Computed values

[r2SCAN] Ba₂PtAg [P2₁/m, #11]: Fermi-level density of states = 0.56 per eV per atom
[r2SCAN] wurtzite gallium nitride [P6₃mc, #186], As-Cd pair (As_N–Cd_Ga) (remark: As_N–Cd_Ga can rearrange into a lower defect): lowest energy found at a separation of 3.23 Å relative to the nearest-neighbor pair (charge state -1) = -0.62 eV, lowest energy found at a separation of 3.73 Å relative to the nearest-neighbor pair (charge state -1) = -0.34 eV, lowest energy found at a separation of 3.74 Å relative to the nearest-neighbor pair (charge state -1) = -0.30 eV, lowest energy found at a separation of 4.54 Å relative to the nearest-neighbor pair (charge state -1) = -0.14 eV
[r2SCAN] Zr₂Rh₂In [P4/mbm, #127]: shear modulus of elasticity = 53.1 GPa, elastic modulus = 143 GPa, Poisson coefficient = 0.34, ρ = 8.95 g cm⁻³, hydrostatic bulk modulus = 153 GPa, Ranganathan–Ostoja-Starzewski anisotropy index = 0.17
[r2SCAN+D3] Ti₂PTeS [R3m, #160]: E_exf per unit area = 32.9 meV/Å², exfoliation energy without dispersion correction = 6.5 meV/Å²
[r2SCAN+rVV10] GaPb₂Sb [I-42d, #122]: E_form = 0.1 eV per atom
[r2SCAN+U] NaNiPdO₄ [Imma, #74]: energy above the ground-state hull = 42 meV per atom, ρ = 5.27 g cm⁻³
[r2SCAN+rVV10] BaMg6Bi4 [I4/mmm]: absorption cross section per particle volume (C_abs/V) for a small sphere immersed in water, 400 to 700 nm = 12 μm²/μm³, absorption cross section per particle volume (C_abs/V) for a small sphere immersed in water, 700 to 1350 nm = 3.5 μm²/μm³
[HSE06] zinc blende cadmium telluride [F-43m, #216], vacancy-vacancy pair (V_Cd–V_Cd) (remark: v_Cd–v_Cd can rearrange into a lower defect): triple acceptor level (2-/3-) above E_v = 1.35 eV, triple acceptor level (2-/3-) below E_c = 0.16 eV
[B1WC] SiSSe [Ima2, #46], (010) biaxial strain, ε = -1%: calculated lowest direct band-gap energy E_dir = 3.831 eV
[r2SCAN+rVV10] silver sulfide [P2₁2₁2, #18]: vibrational contribution to the free energy at 50 K = 23 meV per atom, vibrational contribution to the free energy at 100 K = 16 meV per atom, vibrational contribution to the free energy at 200 K = -12 meV per atom, vibrational contribution to the free energy at 298 K = -51 meV per atom, vibrational contribution to the free energy at 600 K = -214 meV per atom, vibrational contribution to the free energy at 1000 K = -489 meV per atom
[r2SCAN shifted to the HSE06 gap] Rb₂Mg₅P₄ [Cmcm, #63]: n (E ∥ a, λ = 589 nm) = 2.81, refractive index n along [010] at λ = 589 nm = 2.85, refractive index n in the crystallographic c direction at λ = 589 nm = 2.82
[MS-B86bl] CsCrTe₂ [R3m, #160], neutral Cr-on-Te antisite defect (site 1 of 2), 28 atoms per supercell: total magnetic moment per cell = 29 μB, largest local spin magnetic moment μ_spin = 4.130 μB